Al2Au2Se3Te in C2 by PBE -> unit cell volume 424.7 Å³, number of formula units Z 2
O6Sb2Sn in C2/c by HSE06 -> unit cell volume 459.2 Å³, number of formula units Z 4
CdHg2Te3 in C2 by PET-OMAD-S (machine-learned potential) -> unit cell volume (12 atoms) 361.1 Å³, volume per atom 30.09 Å³
Cu2Pt in Fm-3m by MACE-MPA-0 (machine-learned potential) -> unit cell volume 199.6 Å³, number of formula units Z 4
GeO8Si2Sn in Pmmm by rigid-ion Morse (force field) -> unit cell volume 113.9 Å³, number of atoms in the cell 12
1T-S2Ti in P-3m1 by r²SCAN+D3(BJ) -> unit cell volume 57.03 Å³, number of formula units Z 1, volume per atom 19.01 Å³
Sn3C5Si4 in P3m1 by PET-MAD-S 1.6 (machine-learned potential) -> unit cell volume (12 atoms) 176.5 Å³
AlGaU in P6/mmm by r2SCAN -> unit cell volume (Z = 2) 127.6 Å³
rock-salt HLi by PBE+D2 -> unit cell volume (8 atoms) 55.67 Å³
Ga3Ir2Pd in P4/mmm by PBEsol -> unit cell volume 83.94 Å³, number of atoms in the cell 6
CoTe2 in P-3m1 by r²SCAN+rVV10 -> unit cell volume (Z = 1) 67.56 Å³
La2Ni8ZnGa in P-6m2 by PBEsol -> unit cell volume (Z = 1) 172.2 Å³
CuLuO3 in Pbcm by PBEsol -> unit cell volume (Z = 4) 230.3 Å³
Br4Cs2F2Ti in C2/m by r2SCAN -> unit cell volume 589.7 Å³, number of formula units Z 2, volume per atom 32.76 Å³
AgAu3C8K4 in Fmmm by r2SCAN -> unit cell volume (Z = 4) 1576 Å³
Ag2InTi in Fm-3m by PBEsol -> unit cell volume (16 atoms) 280.1 Å³